First-principles data

compound & symmetry & case & theory & result \\
\hline
Eu5Ru2O12 & C2/m, no. 12 & 600 K & r²SCAN & phononic part of the thermal conductivity for heat flow along the crystallographic a axis 3.9 W m-1 K-1; phonon thermal conductivity along b 5.2 W m-1 K-1; lattice thermal conductivity along the c axis 3.4 W m-1 K-1 \\
HgAl2S4 & I-4, no. 82 & Si_{Al} center (site 1 of 2), 1 out of 10 & r²SCAN & substitution energy 2.67 eV \\
La5ScIn2N2 & I4/mmm, no. 139 & - & r²SCAN+SOC & cell volume per atom 25.5 Å³ per atom \\
orthorhombic Zr3N4 & - & 600 K & r²SCAN & cutoff frequency for 50% of the phonon heat transport 107 cm-1; cutoff frequency for 90% of the phonon heat transport 296 cm-1 \\